DFT results

At the r²SCAN level, RbAuO2 (space group Cmcm) shows a magnetic moment per atom of 0.00 Bohr magnetons per atom. According to SCAN, BaNi3Ag2 (space group P6/mmm) (at the lattice parameters of BaPt3Ag2) has a magnetic moment per atom of 0.32 Bohr magnetons per atom. At the HSE06 level, CoPdNi4 (space group Cmmm) (under biaxial strain of +2.25% in the (001) plane) (remark: doubtful: it relaxed to a cell whose proportions differ from the given one's by over 8%) shows a magnetic moment per atom of 0.96 Bohr magnetons per atom. At the r²SCAN level, LaCoAsN (space group P4/nmm) shows a magnetic moment per atom of 0.15 Bohr magnetons per atom. According to r2SCAN+U, Ra4NiRe2O12 (space group R-3m) has a magnetic moment per atom of 0.11 Bohr magnetons per atom. According to r²SCAN, Nb5S4 (space group I4/m) has a magnetic moment per atom of 0.00 Bohr magnetons per atom. At the PBEsol level, Co3Si(001) (space group Cmcm) (7.3 Å thick film) shows a magnetic moment per atom of 0.75 Bohr magnetons per atom. At the r²SCAN level, Al2Si7C7N2 (space group P3m1) shows a magnetic moment per atom of 0.00 Bohr magnetons per atom.